DFT results

r2SCAN meta-GGA run on orthorhombic holmium manganese iron silicide HoMnFeSi2 [Cccm] finished: unit cell volume = 306.6 Å³, number of atoms in the cell = 20, volume per atom = 15.33 Å³
r2SCAN+rVV10 run on C11H15N3O6S [P21] finished: unit cell volume (Z = 2) = 637.9 Å³, volume per atom = 8.860 Å³
r2SCAN meta-GGA run on orthorhombic intermetallic Hf3Zr2TiAu6 [Cmm2] finished: unit cell volume = 458.7 Å³, number of formula units Z = 2
MACE-MPA-0 (machine-learned potential) run on tetragonal hafnium zirconium tantalum nitride HfZrTaN3 [I4mm] finished: unit cell volume (12 atoms) = 139.9 Å³
r2SCAN meta-GGA run on HgBe31Te32 [P-43m] finished: unit cell volume (64 atoms) = 1475 Å³
r2SCAN+D4 run on NiAs-type ZrTe [P63/mmc] finished: unit cell volume (Z = 2) = 95.68 Å³
r2SCAN meta-GGA run on orthorhombic palladium platinum boride PdPtB [P2_12_12_1] finished: unit cell volume = 154.9 Å³, number of formula units Z = 4
r2SCAN meta-GGA run on tetragonal K4Ca4AsP3 [I4mm] finished: unit cell volume (24 atoms) = 765.5 Å³
r2SCAN+D3(BJ) run on monoclinic Na2ThBr5Cl [Cm] finished: unit cell volume (18 atoms) = 582.1 Å³, volume per atom = 32.34 Å³
r2SCAN meta-GGA run on tetragonal Th3AsN3 [P4_2/mnm] finished: unit cell volume (28 atoms) = 582.1 Å³
r2SCAN+rVV10 run on monoclinic mercury tin selenide HgSn9Se18 [C2/m] finished: unit cell volume (Z = 4) = 3017 Å³
r2SCAN meta-GGA run on cubic copper palladium selenide CuPd2Se4 [Fd-3m] finished: unit cell volume = 1145 Å³, number of atoms in the cell = 56, volume per atom = 20.45 Å³